Ta4Nb7 (space group P-1) was studied in DFT-r2SCAN, where its ρ × λ (worst axis) equals 6.24 ×10⁻¹⁶ Ω m².